DFT results

crystal, symmetry, method, remark, result
(110) tetragonal MnCu2 surface, No. 129, r2SCAN, -, surface energy γ 1.51 J m⁻²
tetragonal WMnNi14, No. 123, r2SCAN, -, size of the spin moment per manganese atom with spin-orbit interaction included 3.67 μ_B; total spin moment (SOC included) 11.09 μB per formula unit
tetragonal Zr2CoZn, No. 123, PET-OMat-S (machine-learned potential), not the ground state, formation energy per atom -0.28 eV atom⁻¹
tetragonal Y2VPd9, No. 123, r2SCAN, -, 4d-projected electron count per Y site in the occupied bands 2.0; centre of gravity of the occupied Y 4d states with respect to the Fermi energy -2.92 eV; 3d-projected electron count per V site in the occupied bands 3.6; centre of gravity of the occupied V 3d states with respect to the Fermi energy -2.07 eV; 4d-projected electron count per Pd site in the occupied bands 9.3; centre of gravity of the occupied Pd 4d states with respect to the Fermi energy -2.84 eV
tetragonal Cu3GaS4, No. 121, r2SCAN, -, variation of reflectance R with polarisation at 555 nm 0 points
triclinic KAu(IO3)4, No. 1, r2SCAN shifted to the HSE06 gap, -, refractive index extrapolated to infinite wavelength 2.02; optical permittivity ε_opt 4.09; refractive index at 589 nm 2.09; long-wavelength refractive-index anisotropy 0.212; optical anisotropy Δn (589 nm) 0.246; Abbe's number 19
La3Pd2CuIn3, P-62m, r2SCAN, -, 3d-projected electron count per Cu site in the occupied bands 9.7; centre of gravity of the occupied Cu 3d states with respect to the Fermi energy -3.09 eV; 5s-projected electron count per In site in the occupied bands 1.2; centre of gravity of the occupied In 5s states with respect to the Fermi energy -5.45 eV; 5p-projected electron count per In site in the occupied bands 2.2; centre of gravity of the occupied In 5p states with respect to the Fermi energy -2.07 eV
Ti2AlC MAX phase, No. 194, r2SCAN, -, "spin polarization of the current (negative for minority spin) 0.00 %; minimum directional plasma frequency 2.23 eV; free-carrier plasma frequency along the direction where it is highest 4.57 eV; bulk resistivity times mean free path, ρ_0λ 16.7 10⁻¹⁶ Ω m²; ρλ along the best axis 12.4 10⁻¹⁶ Ω m²; ρλ along the worst axis 53.4 10⁻¹⁶ Ω m²"
LaMgGe2, Pnma, r2SCAN, -, absorptive part ε_2 of the interband dielectric function averaged from 800 to 2500 nm 30
hexagonal KCr3Te3, No. 176, r2SCAN shifted to the HSE06 gap, -, refractive index extrapolated to infinite wavelength 3.06; optical permittivity ε_opt 9.38; refractive index at 589 nm 2.88; long-wavelength refractive-index anisotropy 0.391; optical anisotropy Δn (589 nm) 0.336; threshold energy for direct absorption of 1 per micrometer 1.17 eV
orthorhombic Sr2CaSnH2, No. 63, r2SCAN+rVV10, -, size of the H NMR quadrupolar coupling C_Q 0.0039 MHz; highest zero-field quadrupole resonance frequency of the H nuclei 0.0033 MHz
hexagonal YHCl2, No. 194, r2SCAN+rVV10, -, electron effective mass 2.40 mₑ